Simulation summary

compound & symmetry & method & remark & result \\
\hline
CuGe2P3 & Cc & r2SCAN+SOC & The undoped crystal's own electrons and holes change the coefficient by 10 μV/K or more up to 10¹⁸ per cm³ at 300 K, up to 10¹⁹ at 600 K and up to 10²⁰ at 900 K, and the second set's often at heavier doping and lower temperature too. Those values, of which some even have their sign reversed, hang on the gap, and on giving electrons and holes the same relaxation time. r2SCAN usually makes a gap too narrow. HSE06 gives these bands a gap of 0.64 eV & intrinsic conductivity normalised by the relaxation time τ at 300 K 0.046 ×10¹⁸ per Ω m s; intrinsic conductivity normalised by the relaxation time τ at 600 K 0.77 ×10¹⁸ per Ω m s; intrinsic conductivity normalised by the relaxation time τ at 900 K 2.6 ×10¹⁸ per Ω m s \\
BiSeI & Pnma & HSE06+SOC & - & intrinsic electrical conductivity in the a direction divided by the relaxation time at 900 K 0.0011 ×10¹⁸ per Ω m s; intrinsic σ/τ along b at 900 K 0.0055 ×10¹⁸ per Ω m s; intrinsic σ/τ along c at 900 K 0.0018 ×10¹⁸ per Ω m s \\
LaAg3Se3 & R-3 & r2SCAN+SOC & - & intrinsic conductivity normalised by the relaxation time τ at 900 K 0.0016 ×10¹⁸ per Ω m s \\
CdIn2GeAs4 & I-42m & r2SCAN+SOC & The undoped crystal's own electrons and holes change the coefficient by 10 μV/K or more up to 10¹⁸ per cm³ at 300 K, up to 10¹⁹ at 600 K and up to 10¹⁹ at 900 K, and the second set's often at heavier doping and lower temperature too. Those values, of which some even have their sign reversed, hang on the gap, and on giving electrons and holes the same relaxation time. r2SCAN usually makes a gap too narrow. HSE06 gives these bands a gap of 0.44 eV & intrinsic electrical conductivity in the a direction divided by the relaxation time at 300 K 0.096 ×10¹⁸ per Ω m s; intrinsic electrical conductivity in the a direction divided by the relaxation time at 600 K 0.54 ×10¹⁸ per Ω m s; intrinsic electrical conductivity in the a direction divided by the relaxation time at 900 K 1.3 ×10¹⁸ per Ω m s; intrinsic σ/τ along c at 300 K 0.13 ×10¹⁸ per Ω m s; intrinsic σ/τ along c at 600 K 0.68 ×10¹⁸ per Ω m s; intrinsic σ/τ along c at 900 K 1.5 ×10¹⁸ per Ω m s \\
ScCuSi & Pnma & r2SCAN+SOC & The undoped crystal's own electrons and holes change the coefficient by 10 μV/K or more up to 10²¹ per cm³ at 300 K, up to 10²¹ at 600 K and up to 10²¹ at 900 K, and the second set's often at heavier doping and lower temperature too. Those values hang on the overlap, and on giving electrons and holes the same relaxation time. r2SCAN can close a real gap. HSE06 gives these bands no gap & intrinsic electrical conductivity in the a direction divided by the relaxation time at 300 K 47 ×10¹⁸ per Ω m s; intrinsic electrical conductivity in the a direction divided by the relaxation time at 600 K 49 ×10¹⁸ per Ω m s; intrinsic electrical conductivity in the a direction divided by the relaxation time at 900 K 54 ×10¹⁸ per Ω m s; intrinsic σ/τ along b at 300 K 110 ×10¹⁸ per Ω m s; intrinsic σ/τ along b at 600 K 110 ×10¹⁸ per Ω m s; intrinsic σ/τ along b at 900 K 120 ×10¹⁸ per Ω m s \\
CdBeTe2 & Pmn21 & r2SCAN+SOC & - & intrinsic conductivity normalised by the relaxation time τ at 900 K 9.7e-05 ×10¹⁸ per Ω m s \\
BaAl2Ge2 & Pnma & HSE06+SOC & - & intrinsic σ/τ along c at 300 K 2.7 ×10¹⁸ per Ω m s; intrinsic σ/τ along c at 600 K 4.3 ×10¹⁸ per Ω m s; intrinsic σ/τ along c at 900 K 6.5 ×10¹⁸ per Ω m s \\
β-PrZnPO & - & r2SCAN+SOC & - & intrinsic electrical conductivity in the a direction divided by the relaxation time at 900 K 0.0023 ×10¹⁸ per Ω m s; intrinsic σ/τ along c at 900 K 0.00037 ×10¹⁸ per Ω m s \\
3R-CuRhO2 & - & r2SCAN+SOC & The undoped crystal's own electrons and holes change the coefficient by 10 μV/K or more up to 10¹⁹ per cm³ at 900 K, and the second set's often at heavier doping and lower temperature too. Those values, of which some even have their sign reversed, hang on the gap, and on giving electrons and holes the same relaxation time. r2SCAN usually makes a gap too narrow. HSE06 gives these bands a gap of 2.26 eV & intrinsic electrical conductivity in the a direction divided by the relaxation time at 600 K 0.0020 ×10¹⁸ per Ω m s; intrinsic electrical conductivity in the a direction divided by the relaxation time at 900 K 0.086 ×10¹⁸ per Ω m s; intrinsic σ/τ along c at 600 K 0.0018 ×10¹⁸ per Ω m s; intrinsic σ/τ along c at 900 K 0.076 ×10¹⁸ per Ω m s \\
CdZn4Te5 & P3m1 & HSE06+SOC & - & intrinsic conductivity normalised by the relaxation time τ at 900 K 0.00013 ×10¹⁸ per Ω m s \\
Ag2Ga2GeO6 & C2/m & r2SCAN+SOC & - & intrinsic conductivity normalised by the scattering time τ along the axis of highest σ at 900 K 0.0016 ×10¹⁸ per Ω m s; electrical conductivity divided by relaxation time (undoped, second-best conducting axis, 900 K) 0.0012 ×10¹⁸ per Ω m s; intrinsic conductivity per relaxation time σ/τ at 900 K along the least conductive axis 0.0012 ×10¹⁸ per Ω m s \\
Ca3Ga2As4 & Pnnm & r2SCAN+SOC & The undoped crystal's own electrons and holes change the coefficient by 10 μV/K or more up to 10¹⁸ per cm³ at 600 K and up to 10¹⁹ at 900 K, and the second set's often at heavier doping and lower temperature too. Those values, of which some even have their sign reversed, hang on the gap, and on giving electrons and holes the same relaxation time. r2SCAN usually makes a gap too narrow. HSE06 gives these bands a gap of 0.77 eV & intrinsic conductivity normalised by the relaxation time τ at 300 K 2.8e-05 ×10¹⁸ per Ω m s; intrinsic conductivity normalised by the relaxation time τ at 600 K 0.015 ×10¹⁸ per Ω m s; intrinsic conductivity normalised by the relaxation time τ at 900 K 0.18 ×10¹⁸ per Ω m s \\
SrAl2Ge2 & P-3m1 & HSE06+SOC & - & intrinsic electrical conductivity in the a direction divided by the relaxation time at 300 K 7.5 ×10¹⁸ per Ω m s; intrinsic electrical conductivity in the a direction divided by the relaxation time at 600 K 13 ×10¹⁸ per Ω m s; intrinsic electrical conductivity in the a direction divided by the relaxation time at 900 K 20 ×10¹⁸ per Ω m s; intrinsic σ/τ along c at 300 K 2.3 ×10¹⁸ per Ω m s; intrinsic σ/τ along c at 600 K 4.1 ×10¹⁸ per Ω m s; intrinsic σ/τ along c at 900 K 6.6 ×10¹⁸ per Ω m s \\
InAsTe3 & P21/m & HSE06+SOC & - & intrinsic conductivity per relaxation time σ/τ at 300 K along the least conductive axis 0.19 ×10¹⁸ per Ω m s; intrinsic conductivity per relaxation time σ/τ at 600 K along the least conductive axis 1.1 ×10¹⁸ per Ω m s; intrinsic conductivity per relaxation time σ/τ at 900 K along the least conductive axis 2.8 ×10¹⁸ per Ω m s \\
CaMg2SbAs & P3m1 & HSE06+SOC & - & intrinsic electrical conductivity in the a direction divided by the relaxation time at 900 K 0.0029 ×10¹⁸ per Ω m s; intrinsic σ/τ along c at 900 K 0.00097 ×10¹⁸ per Ω m s \\
SrYAgS3 & C2/m & r2SCAN+SOC & - & intrinsic conductivity normalised by the scattering time τ along the axis of highest σ at 600 K 9.2e-05 ×10¹⁸ per Ω m s; intrinsic conductivity normalised by the scattering time τ along the axis of highest σ at 900 K 0.0068 ×10¹⁸ per Ω m s; electrical conductivity divided by relaxation time (undoped, second-best conducting axis, 600 K) 6.8e-05 ×10¹⁸ per Ω m s; electrical conductivity divided by relaxation time (undoped, second-best conducting axis, 900 K) 0.0051 ×10¹⁸ per Ω m s; intrinsic conductivity per relaxation time σ/τ at 600 K along the least conductive axis 1.5e-05 ×10¹⁸ per Ω m s; intrinsic conductivity per relaxation time σ/τ at 900 K along the least conductive axis 0.0011 ×10¹⁸ per Ω m s \\
Ge2SeS & R3m & HSE06+SOC & - & intrinsic electrical conductivity in the a direction divided by the relaxation time at 300 K 9.2e-06 ×10¹⁸ per Ω m s; intrinsic electrical conductivity in the a direction divided by the relaxation time at 600 K 0.014 ×10¹⁸ per Ω m s; intrinsic electrical conductivity in the a direction divided by the relaxation time at 900 K 0.20 ×10¹⁸ per Ω m s; intrinsic σ/τ along c at 600 K 0.026 ×10¹⁸ per Ω m s; intrinsic σ/τ along c at 900 K 0.36 ×10¹⁸ per Ω m s \\
molybdenum ditelluride & P-6m2 & HSE06+SOC & - & intrinsic conductivity normalised by the relaxation time τ at 600 K 0.00014 ×10¹⁸ per Ω m s; intrinsic conductivity normalised by the relaxation time τ at 900 K 0.011 ×10¹⁸ per Ω m s \\
Bi4As2S3 & P-3m1 & HSE06+SOC & - & intrinsic conductivity normalised by the relaxation time τ at 300 K 0.42 ×10¹⁸ per Ω m s; intrinsic conductivity normalised by the relaxation time τ at 600 K 2.2 ×10¹⁸ per Ω m s; intrinsic conductivity normalised by the relaxation time τ at 900 K 4.7 ×10¹⁸ per Ω m s \\
GaAlSb2 & P-4m2 & r2SCAN+SOC & The undoped crystal's own electrons and holes change the coefficient by 10 μV/K or more up to 10¹⁸ per cm³ at 600 K and up to 10¹⁹ at 900 K, and the second set's often at heavier doping and lower temperature too. Those values hang on the gap, and on giving electrons and holes the same relaxation time. r2SCAN usually makes a gap too narrow. HSE06 gives these bands a gap of 0.86 eV & intrinsic conductivity normalised by the relaxation time τ at 300 K 2.8e-05 ×10¹⁸ per Ω m s; intrinsic conductivity normalised by the relaxation time τ at 600 K 0.018 ×10¹⁸ per Ω m s; intrinsic conductivity normalised by the relaxation time τ at 900 K 0.21 ×10¹⁸ per Ω m s \\
K2NaGaP2 & Ibam & r2SCAN+SOC & - & intrinsic conductivity normalised by the relaxation time τ at 900 K 0.00018 ×10¹⁸ per Ω m s \\
AgRhS2 & R-3m & r2SCAN+SOC & The undoped crystal's own electrons and holes change the coefficient by 10 μV/K or more up to 10¹⁸ per cm³ at 600 K and up to 10¹⁹ at 900 K, and the second set's often at heavier doping and lower temperature too. Those values, of which some even have their sign reversed, hang on the gap, and on giving electrons and holes the same relaxation time. r2SCAN usually makes a gap too narrow. HSE06 gives these bands a gap of 1.64 eV & intrinsic electrical conductivity in the a direction divided by the relaxation time at 600 K 0.0042 ×10¹⁸ per Ω m s; intrinsic electrical conductivity in the a direction divided by the relaxation time at 900 K 0.14 ×10¹⁸ per Ω m s; intrinsic σ/τ along c at 600 K 0.0053 ×10¹⁸ per Ω m s; intrinsic σ/τ along c at 900 K 0.17 ×10¹⁸ per Ω m s \\
Ta3Ga2 & P4/mbm & r2SCAN+SOC & The undoped crystal's own electrons and holes change the coefficient by 10 μV/K or more up to 10²¹ per cm³ at 300 K, up to 10²¹ at 600 K and up to 10²¹ at 900 K, and the second set's often at heavier doping and lower temperature too. Those values hang on the overlap, and on giving electrons and holes the same relaxation time. HSE06 gives these bands no gap & intrinsic electrical conductivity in the a direction divided by the relaxation time at 300 K 180 ×10¹⁸ per Ω m s; intrinsic electrical conductivity in the a direction divided by the relaxation time at 600 K 180 ×10¹⁸ per Ω m s; intrinsic electrical conductivity in the a direction divided by the relaxation time at 900 K 180 ×10¹⁸ per Ω m s; intrinsic σ/τ along c at 300 K 470 ×10¹⁸ per Ω m s; intrinsic σ/τ along c at 600 K 460 ×10¹⁸ per Ω m s; intrinsic σ/τ along c at 900 K 450 ×10¹⁸ per Ω m s \\
LaInOSe2 & P4/nmm & r2SCAN+SOC & The undoped crystal's own electrons and holes change the coefficient by 10 μV/K or more up to 10¹⁸ per cm³ at 900 K, and the second set's often at heavier doping and lower temperature too. Those values hang on the gap, and on giving electrons and holes the same relaxation time. r2SCAN usually makes a gap too narrow. HSE06 gives these bands a gap of 1.59 eV & intrinsic electrical conductivity in the a direction divided by the relaxation time at 600 K 0.00024 ×10¹⁸ per Ω m s; intrinsic electrical conductivity in the a direction divided by the relaxation time at 900 K 0.013 ×10¹⁸ per Ω m s; intrinsic σ/τ along c at 600 K 1.6e-05 ×10¹⁸ per Ω m s; intrinsic σ/τ along c at 900 K 0.00076 ×10¹⁸ per Ω m s \\